According to r²SCAN, Cu2AuAl (space group #119) has a rigidity modulus of 41.3 GPa, an elastic modulus (E) of 114 GPa, a Poisson coefficient of 0.38, a ρ_calc of 10.7 g/cc, a hydrostatic bulk modulus of 155 GPa and a Ranganathan–Ostoja-Starzewski anisotropy index of 2.5. At the r2SCAN+rVV10 level, Sr3Pd2Sb3 (space group Cmcm) shows a zz component of the Pd electric-field-gradient tensor in its principal axis system of 4.45 ×10²¹ V/m², a Pd quadrupolar asymmetry parameter ηQ of 0.62, a Pd quadrupolar coupling constant CQ (absolute value) of 71.0 MHz and a highest-frequency Pd NQR line of 20.0 MHz.